[DFT-PBEsol] Ir2MoMg [P4/mmm, no. 123]: density of states within about 0.2 eV of the Fermi energy = 0.591 states/eV per atom, Fermi-surface average of v_F = 5.716 10⁵ m/s, Voigt–Reuss–Hill shear modulus = 121.8 GPa, modulus of elasticity (Hill average) = 306.2 GPa, C11 = 435.4 GPa, C12 = 84.80 GPa
[r2SCAN+U shifted to the HSE06 gap] CuCo3(PO4)4 [Pm]: theoretical offset of the absorption onset above the band gap = 0.07 eV, α_direct at λ = 589 nm = 6.8 per μm, maximum theoretical PV efficiency for a 0.5-micrometer-thick absorber (direct absorption only) = 27.9 %
[r2SCAN+U shifted to the HSE06 gap] FeSnB2O6 [P-1, no. 2]: threshold energy for direct absorption of 1 per micrometer = 4.45 eV, theoretical offset of the absorption onset above the band gap = 1.43 eV, threshold energy for direct absorption of 10 per micrometer = 5.77 eV, α_direct at λ = 589 nm = 0.00 per μm, maximum theoretical PV efficiency for a 0.5-micrometer-thick absorber (direct absorption only) = 0.4 %
[DFT-r2SCAN] MoLa2O6 [I-42m, no. 121], La 3d photoelectron line, reference: fcc lanthanum, in space group 225: core-level shift excluding final-state screening = -3.72 eV
[DFT-PBEsol] B3Al4P3As4 [R3m, no. 160]: enthalpy of formation = -0.12 eV atom⁻¹
[DFT-r2SCAN] Ga8Au3Tb3 [Immm, no. 71]: CIE L* = 83, a* value = -1, CIELAB b* (+ yellow, − blue) = 1, chroma C* = 1
[DFT-r2SCAN] PbThTe3 [Fddd]: magnetization M = 0.00 Bohr magnetons per atom
[DFT-r2SCAN] CoLa2RaS5 [I4/mcm, no. 140]: mean combined spin moment of each Co atom and the polarization it induces = 3 μ_B
[DFT-r2SCAN] ZrTiZnN [Cmcm]: elastic constant C44 = 97.3 GPa, elastic constant C55 = 112 GPa, elastic constant C66 = 121 GPa
[r2SCAN+rVV10 with HSE06 band edges] RbAgSe4 [P212121], Cl on Se's site, site 4a at 0.19 0.86 0.1: number of unpaired electrons in the +1 charge state = 0.00, number of unpaired electrons in the 0 charge state = 1, number of unpaired electrons in the -1 charge state = 0.00
[DFT-r2SCAN] V2WRh5 [Pbam]: enthalpy of formation = -0.32 eV atom⁻¹
[OFR2] GaHf2N [R3m, no. 160], under 2.5 GPa: density of states within about 0.2 eV of the Fermi energy = 0.329 states/eV per atom, Fermi-surface average of v_F = 5.367 10⁵ m/s
[r2SCAN+rVV10] SbSeO3F [P21/m, no. 11]: hole effective mass along [010] = 0.53 m_0, hole effective mass at 4° from [10−1] = 2.9 m_0, hole effective mass at 17° from [101] = 5.2 m_0
[r2SCAN, with independent particles] Gd4SiS3 [R-3m, no. 166]: k (film, λ = 193 nm) = 1.55, film refractive index at 193 nm = 2.15
[DFT-r2SCAN] N in place of Si at the interface of NiSi2(110) on Si(110), 1.59×10¹⁴ per cm² (remark: another sort of site lies lower; a lone dopant may differ; an idealized interface; this method failed its lab check): n-type Schottky barrier Φ_Bn = 0.52 eV, valence-band Schottky barrier = 0.26 eV
[DFT-r2SCAN] Fe14CoAl [Cmmm]: atomic volume = 11.8 Å3/atom